First-principles data

r2SCAN+rVV10 predicts that trigonal Fe₂Ga₂S₅ (space group P3̄m1, No. 164) has a cell volume V (Z = 1) of 170.1 Å³.

DFT (PBEsol) predicts that orthorhombic MgHg₂Te₃ (space group Cmc2₁, No. 36) has a unit-cell volume (Z = 4) of 820.8 Å³.